Computed values

Cs2Rb6Te3Se (space group Fmm2); r²SCAN; unit cell volume 2488 Å³; number of formula units Z 4
CoTa<sub>4</sub>Si (space group I422, tetragonal); r²SCAN; unit cell volume 188.3 Å³; number of formula units Z 2
Ag<sub>3</sub>TeSe<sub>3</sub>Br (space group R3m, rhombohedral); HSE; unit cell volume (hexagonal axes) 702.9 Å³; number of atoms in the cell 24
GaAlV<sub>12</sub>N<sub>2</sub> (space group R-3, rhombohedral); GGA-PBEsol; unit cell volume (hexagonal axes, 48 atoms) 593.3 Å³; volume per atom 12.36 Å³
orthorhombic I; revPBE+D3; unit cell volume 308.8 Å³; number of atoms in the cell 8
MgSr<sub>2</sub>Sb<sub>2</sub> (space group Cmc2<sub>1</sub>, orthorhombic); r2SCAN+SOC; unit cell volume (20 atoms) 685.8 Å³
Na<sub>5</sub>FrP<sub>2</sub> (space group Immm, orthorhombic); r2SCAN+rVV10; unit cell volume (Z = 2) 495.8 Å³
AlZnAu<sub>4</sub>Mn<sub>2</sub> (space group P4/mmm, tetragonal); GGA-PBE; unit cell volume 130.5 Å³; number of atoms in the cell 8
Ca3PbTe4 (space group Cmmm); r2SCAN+rVV10; unit cell volume (Z = 2) 525.6 Å³; volume per atom 32.85 Å³
Zn3Te2I2 (space group I-42d); r2SCAN+rVV10; unit cell volume (112 atoms) 3534 Å³; volume per atom 31.55 Å³
PdCa<sub>2</sub>O<sub>4</sub> (space group Cmmm, orthorhombic); GGA-PBEsol; unit cell volume 197.0 Å³; number of atoms in the cell 14; volume per atom 14.07 Å³
Au2Ir2Te5 (space group P21/m); r2SCAN+rVV10; unit cell volume (Z = 8) 1712 Å³
Sn<sub>3</sub>Ge<sub>3</sub>N<sub>8</sub> (space group Imm2, orthorhombic); HSE; unit cell volume 320.4 Å³; number of atoms in the cell 28
PbSi6C5Ge2 (space group R3m); GGA-PBEsol; unit cell volume (hexagonal axes) 600.6 Å³; number of atoms in the cell 42
Cd<sub>4</sub>Ni<sub>16</sub>Lu<sub>3</sub>Y (space group P-43m, cubic); MACE-MPA-0 (machine-learned potential); unit cell volume (Z = 1) 342.7 Å³
Ru<sub>2</sub>Ba<sub>3</sub>P<sub>4</sub> (space group Aem2, orthorhombic); r²SCAN; unit cell volume 3773 Å³; number of atoms in the cell 144
Ni<sub>2</sub>RbCsF<sub>8</sub> (space group P4/nmm, tetragonal); PBE+U; unit cell volume 377.3 Å³; number of atoms in the cell 24; volume per atom 15.72 Å³
SnGe3STeSe2 (space group Amm2); GGA-PBEsol; unit cell volume 748.9 Å³; number of formula units Z 4
Zn<sub>2</sub>SiO<sub>4</sub> (space group I4/mmm, tetragonal); rigid-ion Morse (force field); unit cell volume (14 atoms) 133.1 Å³; volume per atom 9.508 Å³
BaCaZr2O6 (space group P4/mmm); LAK; unit cell volume 147.0 Å³; number of formula units Z 1; volume per atom 14.70 Å³
Fe<sub>2</sub>Mn<sub>5</sub>Se<sub>8</sub> (space group P-42m, tetragonal); r²SCAN; unit cell volume 372.8 Å³; number of atoms in the cell 15
GaAuSe<sub>2</sub> (space group I-42d, tetragonal); SCAN; unit cell volume 389.0 Å³; number of atoms in the cell 16
OsWB (space group Pnma, orthorhombic); GGA-PBE; unit cell volume (12 atoms) 145.7 Å³
PbZnAg<sub>2</sub>S<sub>2</sub>Te<sub>2</sub> (space group Fmm2, orthorhombic); GGA-PBEsol; unit cell volume (32 atoms) 852.3 Å³